At the MACE-MPA-0 (machine-learned potential) level, NaMg2AlS4 in I-42m, no. 121 shows a lowest Γ-point phonon frequency excluding acoustic modes (imaginary reported as negative) of 111.6 1/cm.
According to r2SCAN+rVV10, amorphous Si38Ba28Pb22Te12 oxide (remark: a learned potential made the glass) has a ρ of 5.157 g/cc, a Young's modulus of elasticity of 40.410 GPa, a ⟨CN_cation⟩ of 5.110, an average bond distance of 2.292 Å and a formation energy per atom (E_form) of -2.539 eV/atom.
According to mTASK, LuSeO3F in P21/m, no. 11 has a calculated band-gap energy of 5.7 eV.
According to r2SCAN+rVV10, Ba2ScGaSe5 in Cmc21, no. 36 (for T = 300 K) has a frequency at which the normalised accumulated lattice thermal conductivity for 100 nm crystallites reaches 50% of 47 1/cm and a frequency at which the normalised accumulated lattice thermal conductivity for 100 nm crystallites reaches 90% of 130 1/cm.
At the HSE06 level, Sn4GaS8 in F-43m, no. 216 shows a calculated band-gap energy of 0.0 eV.
At the r2SCAN+U+rVV10 level, MgNi2Cl6 in C2/m, no. 12 shows an electron effective mass m* of 6.80 m0.
At the HSE06 + spin-orbit coupling level, hole carriers in SbSeI in Pnma, no. 62 shows a thermoelectric power at 600 K and a carrier density of 1e+18 cm⁻³ of 749 μV/K, a thermoelectric power at 600 K and a carrier density of 1e+19 cm⁻³ of 551 μV/K, a thermoelectric power at 600 K and a carrier density of 1e+20 cm⁻³ of 353 μV/K and a thermoelectric power at 600 K and a carrier density of 1e+21 cm⁻³ of 158 μV/K.
According to r2SCAN + spin-orbit coupling, Cs2CaI3Br in Immm has a spin-splitting energy ΔE (VB) of 0.00 meV, a spin-splitting coefficient αVB of 0.00 eV Å, a conduction-band spin splitting Δc of 0.00 meV and a linear spin-splitting coefficient of the conduction band of 0.00 eV Å.
At the r2SCAN+rVV10 level, the CaCN2(01-12) [R-3m]/CaHBr(001) [P4/nmm] interface shows a work of separation of 0.23 J/m², a minimum distance across the interface d_min of 3.26 Å and an interfacial dipole energy of 0.02 eV.
According to AM05, HgPb4S3Se2 in I4/mmm has a hole conductivity effective mass (directional harmonic mean) of 0.316 m0.
According to r2SCAN, HfRh2Sn2 in Pmmn, no. 59 has an imaginary part of the interband dielectric function at 3 eV of 14 and an imaginary part of the interband dielectric function at 5 eV of 13.
According to r2SCAN+rVV10, the TiSi2(010) [Cmcm]/BaSrTi2O6(110) [I4mm] [perovskite (100)] interface (remark: this method failed a lab check: work of separation) has a work of separation of 2.05 J/m².
According to r2SCAN, Sc2Ag3Ga2 in Cmmm, no. 65 has a scandium 3d occupation number per atom of 1.9, an EF-referenced center of mass of the occupied Sc 3d partial DOS of -1.90 eV, a silver 4d occupation number per atom of 9.8, an EF-referenced center of mass of the occupied Ag 4d partial DOS of -5.00 eV, a gallium 4s occupation number per atom of 1.1 and an EF-referenced center of mass of the occupied Ga 4s partial DOS of -7.06 eV.
According to r2SCAN + spin-orbit coupling, hole carriers in MgBeTe2 in P-4m2, no. 115 has a highest power factor normalised by the relaxation time at 300 K of 6.6 ×10¹⁰ W/(m K² s), a highest power factor normalised by the relaxation time at 600 K of 23 ×10¹⁰ W/(m K² s) and a highest power factor normalised by the relaxation time at 900 K of 45 ×10¹⁰ W/(m K² s).
According to r2SCAN, K2Sn(BO3)2 in R-3m, no. 166 has a potassium 3p occupation number per atom of 6.0, an occupied K 3p band center relative to the valence band maximum of -11.89 eV, a tin 5s occupation number per atom of 0.6, an occupied Sn 5s band center relative to the valence band maximum of -8.28 eV, a tin 5p occupation number per atom of 1.0 and an occupied Sn 5p band center relative to the valence band maximum of -5.52 eV.
According to r2SCAN, SrIn6Ga2 in P4/mmm, no. 123 has an imaginary part of the interband dielectric function at 3 eV of 11 and an imaginary part of the interband dielectric function at 5 eV of 2.0.
According to r2SCAN+rVV10 shifted to the HSE06 gap, C12H7Cl4NO2S in P-1, no. 2 has a n(589 nm) at 45° from c of 1.70, a refractive index for 589 nm light polarised at an angle of 41° to the a-axis of 1.88 and a RI at 589 nm (vibration direction 45° from b) of 1.94.
At the r2SCAN level, La6PtAu2N in P21/c, no. 14 shows a Bader partial charge averaged over La sites of 1.26 e, a Bader partial charge averaged over Pt sites of -1.79 e, a Bader partial charge averaged over Au sites of -1.95 e and a Bader partial charge averaged over N sites of -1.85 e.
At the r2SCAN+rVV10 level, CsHoS2 in P63/mmc, no. 194 shows an enthalpy of formation of -2.2 eV/atom.
According to r2SCAN with HSE06 band edges, the V_N defect in phenacite-type Ge3N4 (6h position, fractional coordinates 0.33, 0.3, 0.25, at the chemical potentials of the compound's decomposition products) has a midgap formation energy of 2.21 eV.
According to r2SCAN, ordered Mg0.5Cd0.5Se in P-4m2, no. 115 has a hole Fröhlich polaron binding energy of 40 meV and a binding energy Eb of the Frohlich electron polaron of 18 meV.
At the revM06 level, MgHg4Zn3S8 in P3m1, no. 156 shows a calculated Eg (direct) of 2.978 eV.
At the r2SCAN level, antiperovskite Sc3InN in Pm-3m, no. 221 shows a scandium 3d density of states at the Fermi energy per eV per scandium atom of 0.75, an indium 5s density of states at the Fermi energy per eV per indium atom of 0.00, an indium 5p density of states at the Fermi energy per eV per indium atom of 0.007 and a nitrogen 2p density of states at the Fermi energy per eV per nitrogen atom of 0.024.
According to r2SCAN, TiRh4Zn3 in I4/mmm, no. 139 has an avg. Im ε_inter for λ from 800 to 2500 nm of 32.
At the r2SCAN level, SrCaSiS4 in Ama2 shows an energy above the ground-state hull of 25 meV/atom, an E_coh of 4.68 eV/atom and a mass density of 2.76 g/cc.
At the r2SCAN level, Ca3PtAl3Sn2 in P-62m, no. 189 shows a phonon resistivity ρph perpendicular to c at T = 300 K of 25.77 micro-ohm cm, a ρph(300 K) along c of 31.10 micro-ohm cm, an electron-phonon coupling strength λ of 0.260 and a conduction-electron mean free path at 300 K of 11.32 nm.
At the HSE06 level, chalcopyrite ZnSiAs2 (remark: doubtful: it includes the strain energy of another functional's geometry) shows an enthalpy of formation of -0.3 eV/atom. In the lab, ZnSiAs2 (I-42d) shows a formation enthalpy of -92.9 kJ/mol, or -0.241 eV/atom.
According to r2SCAN, Y2RuRhAl in Imm2, no. 44 has an elastic stiffness C11 of 175 GPa, an elastic stiffness C12 of 91.3 GPa, an elastic stiffness C13 of 100 GPa, an elastic stiffness C22 of 172 GPa, an elastic stiffness C23 of 55.3 GPa and an elastic stiffness C33 of 196 GPa.
According to BEEF-vdW, MgLuNO in Pmma, no. 51 has an enthalpy of formation of -2.1 eV/atom.
According to HSE06, ordered Ta2Se0.5S0.5 in P4mm, no. 99 has a calculated band-gap energy of 0.0 eV.
At the r2SCAN level, the V_Sb (q = 0) defect in YCuSb2 in P4/nmm, no. 129 (Sb-rich growth, Wyckoff site 2b at x = 0.75, y = 0.25, z = 0.5) shows an unrelaxed defect formation energy of 0.92 eV and a change in total magnetization of 0.0 μ_B.
According to HSE06, a (105)-oriented Ag3InAl2Se6 surface in I-4, no. 82 (terminated by InSe over Se, from the bulk band edges) has an E_vac − E_CBM of 4.5 eV.